{"compound": "Bi4Nb10O36TcTe", "space_group": "P1", "method": "r²SCAN", "net magnetic moment [μB per formula unit]": 0.00}
{"compound": "As2AuMn2Na", "space_group": "I4mm", "method": "r2SCAN+rVV10", "net magnetic moment [μB per formula unit]": 0.00}